Compound, Symmetry, Case, Method, Remark, Result, measured
monoclinic KCrSnS4, Pm, -, r2SCAN+rVV10, -, ρ_calc 3.32 g/cc; ΔE vs. competing phases -15 meV atom⁻¹; cohesive energy (E_coh) 3.93 eV per atom, "KCrSnS4 (trigonal): density = 3.06 g/cm³ (115 K, calculated from X-ray cell)"
orthorhombic KLaTi2O6, Amm2, -2% uniaxial strain along [100], GGA-PBE, -, computed minimum vertical band gap 2.300 eV, -
Ag2In2Sn, Cm, -, GGA-PBEsol, -, ΔEf 0.04 eV per atom, -
WVC2, Pmm2, -, revPBE, doubtful: it includes the strain energy of another functional's geometry, ΔEf -0.12 eV per atom, -
monoclinic V2O2N, Cc, -, r²SCAN, -, total magnetic moment per atom 0.60 μ_B/atom, -
tetragonal MgHgIn, P4mm, -, GGA-PBEsol, -, total magnetic moment per atom 0.00 μ_B/atom, -
rhombohedral Cs2Au3S2I, R-3m, -, GGA-PBE, -, atomic volume 40.2 A^3/atom, -
hexagonal Mn2Ni2GaGe, P-6m2, -, r²SCAN, the magnetic order is undecided, total magnetic moment per atom 1.33 μ_B/atom, -